Formula & Symmetry & Functional & Result \\
\hline
Pb3TiO6 & R3 & r²SCAN & cell volume V (hexagonal axes, Z = 3) 508.5 Å³ \\
cubic K2NbSbO6 & Fm-3m & PBE & volume of the conventional unit cell 520.0 Å³; number of atoms in the cell 40 \\
cubic caesium antimonide & Fm-3m & PET-OMat-S (machine-learned potential) & unit cell volume (16 atoms) 815.7 Å³; volume per atom 50.98 Å³ \\
cubic K3SeF & Pm-3m & r2SCAN+rVV10 & cell volume (5 atoms) 129.2 Å³; volume per atom 25.84 Å³ \\